First-principles data

We ran r2SCAN+rVV10 with HSE06 band edges on Fm-3m VN(100) on P4mm PbTiO3(100) (remark: this method failed a lab check: a barrier's change between two metals on one substrate) and found that its n-SBH is 0.38 eV and its p-SBH is 2.48 eV.
We ran r2SCAN+rVV10 with HSE06 band edges on P63/mmc CrSb(0001) on R-3m RbLuSe2(0001) (remark: this method failed a lab check: a barrier's change between two metals on one substrate) and found that its n-SBH is 2.67 eV and its p-SBH is -0.01 eV.
When P63/mmc Ru(10-10) on P63/mmc SrAgP(10-10) is calculated with r2SCAN+rVV10 with HSE06 band edges (remark: this method failed a lab check: a barrier's change between two metals on one substrate), the n-SBH is 1.32 eV and the p-SBH is -0.375 eV.
We ran r2SCAN+rVV10 with HSE06 band edges on a tetragonal Hf3Te2(001)/pyrochlore La2Zr2O7(110) Schottky contact (remark: this method failed a lab check: a barrier's change between two metals on one substrate) and found that its n-SBH is 3.07 eV and its p-SBH is 2.48 eV.
When Pm-3m ThRh3(100) on Pm-3m TlCl(110) is calculated with r2SCAN+rVV10 with HSE06 band edges (remark: this method failed a lab check: a barrier's change between two metals on one substrate), the n-SBH is 0.486 eV and the p-SBH is 1.78 eV.
When Fm-3m Au(110) on I-42d CdSnP2(110) is calculated with r2SCAN+rVV10 with HSE06 band edges (remark: this method failed a lab check: a barrier's change between two metals on one substrate), the n-SBH is 0.414 eV and the p-SBH is 0.785 eV.
When an α2-Ti3Al(0001)/orthorhombic Si2N2O(010) Schottky contact is calculated with r2SCAN+rVV10 with HSE06 band edges (remark: this method failed a lab check: a barrier's change between two metals on one substrate), the n-SBH is 3.23 eV and the p-SBH is 3.42 eV.
When the CuAl2/SiGe(100) interface is calculated with r2SCAN with HSE06 band edges (remark: this method failed its lab check), the n-SBH is 0.72 eV and the p-SBH is 0.31 eV.
We ran r2SCAN+rVV10 with HSE06 band edges on a CuAu(101) coating on SnO2(110) and found that its n-SBH is -0.05 eV.
We ran r2SCAN with HSE06 band edges on RhGe on AlGaN2(0001) (remark: this method failed its lab check) and found that its n-SBH is 2.04 eV and its p-SBH is 2.15 eV.
When the Gd5Si3/Si(111) interface, with Sc segregation is calculated with r2SCAN with HSE06 band edges (remark: this method failed its lab check; 4f levels left out), the n-SBH is 0.27 eV and the p-SBH is 0.84 eV.
When a tetragonal MnIr(110)/tetragonal WO3(001) Schottky contact is calculated with r2SCAN+rVV10 with HSE06 band edges (remark: this method failed a lab check: a barrier's change between two metals on one substrate), the n-SBH is -0.864 eV and the p-SBH is 2.53 eV.
When ZrRu on Ge(111) is calculated with r2SCAN with HSE06 band edges (remark: this method failed its lab check), the n-SBH is 0.45 eV and the p-SBH is 0.21 eV.
We ran r2SCAN+rVV10 with HSE06 band edges on a tetragonal Zr9S2(101)/trigonal CaMg2As2(0001) Schottky contact (remark: this method failed a lab check: a barrier's change between two metals on one substrate) and found that its n-SBH is 0.384 eV and its p-SBH is 1.46 eV.
We ran r2SCAN+rVV10 with HSE06 band edges on a cubic SrPd2(100)/cubic MnS(100) Schottky contact (remark: this method failed a lab check: a barrier's change between two metals on one substrate) and found that its n-SBH is 1.22 eV and its p-SBH is 1.59 eV.
When the ScNi/ZnSe(001) interface is calculated with r2SCAN with HSE06 band edges (remark: this method failed its lab check), the n-SBH is 0.56 eV and the p-SBH is 1.73 eV.